First-principles data

compound & symmetry & theory & R at λ = 450 nm [%] & R at λ = 550 nm [%] & R at λ = 633 nm [%] & R at λ = 650 nm [%] \\
\hline
intermetallic CrMnFe$_{2}$ & Immm & DFT-r2SCAN & 52 & 58 & 59 & 60 \\
intermetallic La$_{2}$Ag$_{3}$Zn$_{2}$ & Cmcm & DFT-r2SCAN & 56 & 61 & 62 & 62 \\
intermetallic Ti$_{2}$IrZn$_{5}$ & Pbam & DFT-r2SCAN & 47 & 54 & 57 & 57 \\
LuNi$_{2}$Ge$_{2}$ (lutetium nickel germanide) & I4/mmm & DFT-r2SCAN & 40 & 38 & 44 & 48 \\